DFT results

1. CoPd3Pt4 in I4/mmm: r²SCAN with spin–orbit coupling spin magnetization 0.49 T
2. CrTiS3 in R-3: r²SCAN with spin–orbit coupling spin magnetization 0.53 T
3. Fe6AlSi in P4/mmm: r²SCAN with spin–orbit coupling spin magnetization 1.78 T [lab value: Fe3Al0.5Si0.5 (alloy, Fm-3m): saturation moment per atom 1.18 μB (spontaneous magnetisation at 300 K, vibrating sample magnetometer)]
4. MnFe in P4/mmm: r²SCAN with spin–orbit coupling spin magnetization 1.15 T
5. YZr2Co3 in P4/mmm: r²SCAN with spin–orbit coupling spin magnetization 0.26 T
6. Rb3MoCl6 in P-31c: r²SCAN with spin–orbit coupling spin magnetization 0.10 T
7. YNi4Cu in P-6m2: r²SCAN with spin–orbit coupling spin magnetization 0.18 T